Computed values

At the GGA-PBE level, wurtzite InSb shows a unit cell volume (4 atoms) of 146.2 Å³.
According to GGA-PBEsol, Cu<sub>3</sub>TaSe<sub>4</sub> [P-43m] has a unit cell volume (Z = 1) of 175.8 Å³ and a volume per atom of 21.98 Å³.
At the r2SCAN meta-GGA level, Tl<sub>2</sub>AlH<sub>5</sub> [P4/mmm] shows a unit cell volume (Z = 1) of 125.6 Å³.
According to GGA-PBEsol, Ga<sub>2</sub>Al<sub>3</sub>P<sub>2</sub>As<sub>3</sub> [Cm] has a unit cell volume of 435.6 Å³ and a number of formula units Z of 2.
According to r2SCAN meta-GGA, NbOF [P4/mmm] has a unit cell volume (18 atoms) of 276.7 Å³ and a volume per atom of 15.37 Å³.
At the HSE06 hybrid DFT level, Ge<sub>2</sub>Si [P2/m] shows a unit cell volume of 262.0 Å³, a number of atoms in the cell of 12 and a volume per atom of 21.83 Å³.
At the r2SCAN meta-GGA level, K<sub>3</sub>Nb<sub>3</sub>W<sub>2</sub>O<sub>15</sub> [Cmm2] shows a unit cell volume of 1236 Å³ and a number of formula units Z of 4.
According to r2SCAN meta-GGA, Ca<sub>3</sub>Cu<sub>6</sub>Zn<sub>2</sub> [Im-3m] has a unit cell volume of 765.6 Å³ and a number of atoms in the cell of 44.
At the PET-OMat-S (machine-learned potential) level, BaSr2S3 [Immm] shows a unit cell volume (12 atoms) of 377.5 Å³ and a volume per atom of 31.46 Å³.
At the HSE06 hybrid DFT level, alpha-quartz GeO<sub>2</sub> shows a unit cell volume (9 atoms) of 126.5 Å³.
At the PET-OMat-S (machine-learned potential) level, delafossite YCuO2 [R-3m] shows a unit cell volume (hexagonal axes) of 186.7 Å³ and a number of atoms in the cell of 12.
According to r²SCAN+rVV10, MnBi [P4/nmm] has a unit cell volume of 114.0 Å³ and a number of atoms in the cell of 4.
At the PET-OMAD-S (machine-learned potential) level, FeB2 [Pnma] shows a unit cell volume of 84.37 Å³, a number of formula units Z of 4 and a volume per atom of 7.031 Å³.
According to GGA-PBEsol, ScCoNiB2 [I-4m2] has a unit cell volume (Z = 2) of 98.90 Å³.
At the r2SCAN meta-GGA level, CaLa<sub>3</sub>Pd<sub>12</sub> [P4/mmm] shows a unit cell volume (16 atoms) of 291.2 Å³.
According to SevenNet-0+D3(BJ) (machine-learned potential), CdHg3Se4 [Pmn21] has a unit cell volume of 471.4 Å³, a number of formula units Z of 2 and a volume per atom of 29.46 Å³.
At the HSE06 hybrid DFT level, InAl<sub>3</sub>As<sub>3</sub>P [Amm2] shows a unit cell volume of 375.7 Å³ and a number of atoms in the cell of 16.
At the r2SCAN meta-GGA level, Mg<sub>3</sub>TiO<sub>5</sub> [P6<sub>3</sub>/mmc] shows a unit cell volume of 186.7 Å³ and a number of formula units Z of 2.
According to r2SCAN meta-GGA, ZnO [F-43m] has a unit cell volume (Z = 4) of 95.06 Å³.
According to r2SCAN meta-GGA, TlBa<sub>2</sub>CuO<sub>4</sub> [P4/mmm] has a unit cell volume of 151.1 Å³ and a number of atoms in the cell of 8.
At the r2SCAN meta-GGA level, W<sub>5</sub>Mo [Cmmm] shows a unit cell volume (12 atoms) of 190.4 Å³ and a volume per atom of 15.87 Å³.
At the optB86b-vdW level, Pt<sub>5</sub>Sn<sub>2</sub> [P4/mmm] shows a unit cell volume (Z = 1) of 124.0 Å³.
According to r²SCAN+U, Li2VO3 [Cmcm] has a unit cell volume (Z = 4) of 240.2 Å³ and a volume per atom of 10.01 Å³.
According to HSE06 hybrid DFT, Ru<sub>2</sub>Cu<sub>3</sub> [I4/mmm] has a unit cell volume of 125.9 Å³ and a number of atoms in the cell of 10.
At the r2SCAN meta-GGA level, inverse perovskite Ba<sub>3</sub>PbO shows a unit cell volume (5 atoms) of 165.0 Å³ and a volume per atom of 32.99 Å³.
At the vdW-DF-C09 level, BaSrZrTiO<sub>6</sub> [Pmm2] shows a unit cell volume of 134.2 Å³ and a number of atoms in the cell of 10.
At the GGA-PBEsol level, Hf<sub>2</sub>MoC<sub>2</sub>N [Imm2] shows a unit cell volume (12 atoms) of 135.8 Å³.
At the PET-MAD-S 1.6 (machine-learned potential) level, Pb<sub>2</sub>CGe [R3m] shows a unit cell volume (hexagonal axes) of 303.3 Å³ and a number of formula units Z of 3.
At the PET-OMATPES (a learned potential that was trained on r²SCAN), at its own relaxed structure and not DFT's level, rock-salt NaI shows a unit cell volume (Z = 4) of 267.8 Å³.
According to HSE06+D3, C6H3Cl3 [C2/c] has a unit cell volume of 731.1 Å³ and a number of formula units Z of 4.
According to GGA-PBEsol, TlPbBr<sub>3</sub> [R3c] has a unit cell volume (hexagonal axes, 30 atoms) of 1122 Å³ and a volume per atom of 37.39 Å³.
At the MS-B86bl level, TiCrP [P-62m] shows a unit cell volume of 114.1 Å³, a number of formula units Z of 3 and a volume per atom of 12.68 Å³.